Calculated properties

Compound  Symmetry  Functional  ΔE vs. I-42m order [meV/atom]
In3AlSb4  Amm2, #38  DFT (PBEsol)  6.382